DFT results

We ran r²SCAN on Ga3PtMg3Ge2 (space group P-62m) and found that its states at Fermi level with spin-orbit coupling is 0.17 per eV per atom. We ran r²SCAN on Pd6Pr3Sb5 (space group Pmmn) and found that its states at Fermi level with spin-orbit coupling is 0.43 per eV per atom.